First-principles data

Compound & Space group & System & Method & Result \\
\hline
YSbO4 & P21/c & - & DFT (r2SCAN) & energy above the convex hull 0.0 meV/atom; E_coh per atom 5.63 eV/atom; calculated density 6.09 g/cc; ΔHf (incl. SOC) -2.622 eV/atom \\
orthorhombic Ca3SiP4 & Pnma, No. 62 & - & DFT (r2SCAN) & minimum Si–P interatomic distance 2.17 Å; shortest P–P distance 2.27 Å; minimum Ca–P interatomic distance 2.81 Å \\
orthorhombic Fe-Cu-Al compound Fe2Cu2Al3 & Cmmm, No. 65 & - & DFT (r2SCAN) & principal EFG component Vzz at the Fe site 1.78 ×10²¹ V/m²; η of the EFG at Fe 0.13; principal EFG component Vzz at the Cu site 2.28 ×10²¹ V/m²; η of the EFG at Cu 0.49; abs(CQ) for Cu 12.1 MHz; highest ν_NQR(Cu) 6.31 MHz \\
hexagonal NaLi2Ru6O12 (sodium lithium ruthenium oxide) & P-6, No. 174 & (10-10) slab, terminated by O over O and Li & DFT (r2SCAN) & workfunction 5.07 eV \\